DFT results

When a (0001) slab of hexagonal molybdenum diselenide (MoSe$_2$) (space group P-6m2) (terminated by Se over Mo) is calculated with r2SCAN+rVV10, the cleavage energy E$_{cl}$ is 15.5 meV/Å² and the tensile surface stress τ averaged over in-plane directions is 0.0 N/m.